{"compound": "hcp La", "method": "MACE-MPA-0 (machine-learned potential)", "unit cell volume [Å³]": 74.76, "number of atoms in the cell": 2, "volume per atom [Å³]": 37.38}
{"compound": "monoclinic NiP2", "space_group": "C2/c", "method": "DFT-PBEsol", "unit cell volume (Z = 4) [Å³]": 170.9}
{"compound": "Al3Mo2Zn9", "space_group": "P-3m1, #164", "method": "DFT-r2SCAN", "unit cell volume [Å³]": 221.9, "number of formula units Z": 1, "volume per atom [Å³]": 15.85}
{"compound": "Br5NiTl2", "space_group": "I4mm, #107", "method": "DFT-HSE06", "unit cell volume [Å³]": 543.2, "number of formula units Z": 2}
{"compound": "Cd6Cu", "space_group": "R-3, #148", "method": "DFT (LDA)", "remark": "doubtful: it relaxed to a cell whose proportions differ from the given one's by over 8%", "unit cell volume (hexagonal axes, Z = 3) [Å³]": 386.2}
{"compound": "BeGeP2", "space_group": "R3m, #160", "method": "DFT-PBE", "unit cell volume (hexagonal axes, Z = 3) [Å³]": 214.2}
{"compound": "HfSiO4", "space_group": "I41/amd", "method": "DFT-PBEsol", "unit cell volume [Å³]": 256.6, "number of atoms in the cell": 24}
{"compound": "AgSeTe2", "space_group": "I4/mmm, #139", "method": "DFT (LDA)", "unit cell volume [Å³]": 194.5, "number of atoms in the cell": 8}